DFT results

| Formula | Space group | Case | Method | Remark | Result | experiment |
|---|---|---|---|---|---|---|
| Rb₂TeSe₄ | C2/m | - | r2SCAN with spin–orbit coupling | The undoped crystal's own electrons and holes change the coefficient by 10 μV/K or more up to 10¹⁸ per cm³ at 900 K, and the second set's often at heavier doping and lower temperature too. Those values hang on the gap, and on giving electrons and holes the same relaxation time. r2SCAN usually makes a gap too narrow. HSE06 gives these bands a gap of 1.62 eV | σ/τ at zero doping and T = 600 K 0.00022 ×10¹⁸ per Ω m s; σ/τ at zero doping and T = 900 K 0.016 ×10¹⁸ per Ω m s | - |
| SrFePuO₆ | P-31c | - | r2SCAN+U | - | calculated minimum vertical gap between the valence and conduction bands 1.76 eV; bandgap calculated with spin–orbit coupling (SOC) 1.48 eV | - |
| KCrTe₂ | Fd-3m | - | r2SCAN+rVV10 | - | site magnetic moment (max.) 3.37 μB; spontaneous magnetization 0.31 T; energy advantage of parallel spin alignment over the best alternative arrangement 36 meV per magnetic atom | - |
| Rb₂PbZnF₆ | Fm-3m | - | DFT (r2SCAN) | - | calculated minimum vertical gap between the valence and conduction bands 5.31 eV; bandgap calculated with spin–orbit coupling (SOC) 4.07 eV | - |
| LuYO2(O2) | Cm | - | DFT (r2SCAN) | - | formation energy relative to the convex hull 17 meV per atom; E_coh 6.51 eV atom⁻¹; D_calc 7.26 g/cm^3 | - |
| ordered Mo₀.₅W₀.₅Fe₃Si₂ | I4/mmm | - | DFT-PBEsol | - | electronic DOS in a window of about ±0.4 eV centered on the Fermi energy 0.636 states/eV per atom; excess enthalpy over a mechanical mixture of P4/mmm WFe₃Si₂ and P4/mmm MoFe₃Si₂ -0.510 meV per atom | - |
| Mg2Sn5 | P4/mbm | - | DFT (r2SCAN) | - | average volume per atom 25.4 Å³/atom | - |
| Mg₆In₂Ga | C2/m | - | DFT (r2SCAN) | - | absolute value of the nuclear quadrupole coupling constant of gallium 10.7 MHz; highest zero-field quadrupole resonance frequency of the Ga nuclei 5.75 MHz | - |
| ThSi2-type yttrium disilicide | - | - | PET-OMat-S (machine-learned potential) | without LO-TO splitting | highest phonon wavenumber at q = 0 (without LO–TO splitting) 392 cm⁻¹ | - |
| Hg₄Cu | I4/mmm | - | hybrid DFT (HSE06) | - | average volume per atom 21.7 Å³/atom | - |
| Y₈NSe₃S₃ | R-3m | - | DFT (r2SCAN) | - | bulk elastic modulus 84 GPa | - |
| HgTaS₂ | R-3m | - | r2SCAN+rVV10 | - | Fermi-level DOS including spin-orbit effects 0.42 per eV per atom | - |
| Ni₁₃Ga₉ | C2/m | - | DFT (r2SCAN) | - | C44 80.8 GPa; C55 56.0 GPa; C66 65.7 GPa; C15 6.7 GPa; C25 14.6 GPa; C35 -19.4 GPa | - |
| Ti₃MoN₄ | Pm-3m | - | DFT (r2SCAN) | - | unscreened Drude ħω_p 7.53 eV; lowest plasmon excitation energy 12.71 eV; localised surface plasmon Q factor (−ε_1/ε_2) for 633 nm light 2.3; solar absorptance of an opaque sample 22 %; visible light transmittance of a 10 nm film 50 %; mean ε2 over 800–2500 nm (interband only, no Drude term) 27 | - |
| BeZnPbTe₃ | Cc | - | DFT (r2SCAN) | - | lowest zone-center optical phonon frequency (negative if imaginary) 29.51 cm⁻¹ | - |
| zinc-blende SiGe | F-43m | -3.6% uniaxial strain along [001] | hybrid DFT (HSE06) | - | calculated E_g 0.54 eV | Si0.5Ge0.5 (alloy, amorphous): optical gap = 1.45 eV (film, hydrogenated a-Si,Ge:H, about 50 at.% Ge, glow discharge, Tauc plot) |
| nickel monoaluminide (NiAl) | R-3m | - | LAK | - | electronic DOS in a window of about ±0.2 eV centered on the Fermi energy 0.415 states/eV per atom; mean magnitude of the group velocity on the Fermi surface 6.077 10⁵ m/s | - |
| ZrP2 | Pnma | - | DFT (r2SCAN) | - | total e–ph coupling constant 0.18; partial λ of the lowest three phonon branches relative to λ_tot 14 %; superconducting critical temperature T_c 0.00 K; anisotropic T_c 0.00 K; phonon-enhanced Sommerfeld coefficient 0.97 mJ/(K² mol of formula units); N_↑(E_F) + N_↓(E_F) 0.12 per eV per atom | - |
| chalcopyrite MgSiP2 | I-42d | - | DFT (r2SCAN) | - | shear elastic modulus 37.7 GPa; E-modulus 97.5 GPa; Poisson coefficient 0.29; D_calc 2.28 g/cm^3; bulk modulus −V(∂P/∂V) 78.1 GPa; universal anisotropy 1.3 | density = 2.296 g/cm³ (chalcopyrite, X-ray) |
| Au₃PdSn₃ | R-3 | - | hybrid DFT (HSE06) | - | electronic DOS in a window of about ±0.4 eV centered on the Fermi energy 0.330 states/eV per atom | - |
| thorium diselenide (ThSe₂) | Pnma | - | HSE06 with spin–orbit coupling | - | intrinsic Seebeck coefficient along the a axis at 600 K -116 μV/K; intrinsic Seebeck coefficient along the a axis at 900 K -47 μV/K; S_b (undoped, 600 K) 136 μV/K; S_b (undoped, 900 K) 95 μV/K; Seebeck coefficient along c at zero doping and T = 600 K -23 μV/K; Seebeck coefficient along c at zero doping and T = 900 K -74 μV/K | - |
| Tl3Cd2UTe6 | C2/m | - | r2SCAN+rVV10 | - | formation energy relative to the convex hull 48 meV per atom; E_coh 3.09 eV atom⁻¹; D_calc 7.84 g/cm^3; energy of formation including the spin-orbit interaction -0.502 eV atom⁻¹ | - |
| ordered Sr₀.₅Ca₀.₅O | I4₁/amd | Li-on-Sr substitution | r2SCAN with HSE06 band edges | further charges may be stable | number of unpaired electrons per defect of charge 0 1; number of unpaired electrons per defect of charge -1 0.00 | - |
| low-temperature argyrodite Li₆AsS₅I | - | - | hybrid DFT (HSE06) | - | electronic part of the relative permittivity (ε_el) 3.89; optical refractive index 1.97; optical birefringence 0.020; sub-bandgap reflectance 0.107; electronic part of the polarisability (α_el) 31.5 Å³ per formula unit | - |
| ordered CsTe₀.₅S₁.₅ | P2₁/c | - | r2SCAN+rVV10 | - | electron DOS effective mass 4.4 m0; conduction-band effective DOS at 300 K 2.3e+20 cm^-3; energy separation to the next conduction band 0.00 eV; m_h 6.7 m0; effective hole mass for density of states calculations 4.9 m0; valence-band effective DOS at 300 K 2.7e+20 cm^-3 | - |
| amorphous B60N40 at 2.316 g/cm³ | - | - | r2SCAN+rVV10 | a learned potential made the glass | E-modulus 243.619 GPa; average coordination number Z 3.570; mean bond length ⟨d⟩ 1.566 Å; formation energy E_f -0.659 eV atom⁻¹ | - |
| TaVMn₂Ir₂Al₂ | P-4m2 | - | DFT (r2SCAN) | - | threshold photon energy ħω_ib for interband absorption 0.83 eV; solar absorptance of an opaque sample 44 %; visible light transmittance of a 10 nm film 11 %; spectral width of the indefinite-permittivity range 0.00 eV; mean ε2 over 800–2500 nm (interband only, no Drude term) 5.6 | - |
| Mg₆Sb₅ | R-3c | - | r2SCAN+rVV10 | - | shear elastic modulus 5.5 GPa; E-modulus 16.0 GPa; Poisson coefficient 0.44; D_calc 4.05 g/cm^3; bulk modulus −V(∂P/∂V) 44.2 GPa; universal anisotropy 24 | - |
| Sc₂NiAg | P4/mmm | - | SOGGA | - | average volume per atom 17.2 Å³/atom | - |
| In₉Ga₂Bi | P4/mmm | - | DFT (r2SCAN) | - | Ga 4p electron count per atom (filled states) 1.7; occupied Ga 4p band center relative to the Fermi level -3.45 eV; Bi 6s electron count per atom (filled states) 1.8; occupied Bi 6s band center relative to the Fermi level -10.61 eV; Bi 6p electron count per atom (filled states) 3.0; occupied Bi 6p band center relative to the Fermi level -2.88 eV | - |
| BaMgAu | P4/nmm | - | DFT (r2SCAN) | - | shear elastic modulus 8.9 GPa; E-modulus 23.1 GPa; Poisson coefficient 0.29; D_calc 6.52 g/cm^3; bulk modulus −V(∂P/∂V) 11.7 GPa; universal anisotropy 5.2 | - |
| Sc₂Ga₂Sn | P4/mbm | - | DFT (r2SCAN) | - | mean ε2 over 800–2500 nm (interband only, no Drude term) 43 | - |